tetragonal Cu2InAlTe4 (I-4, #82), Ru-on-Cu substitution; the study of a defect (r2SCAN+rVV10, along one configuration coordinate); full width at half height of the defect luminescence band at room temperature 0.19 eV; HR factor of the defect 7.4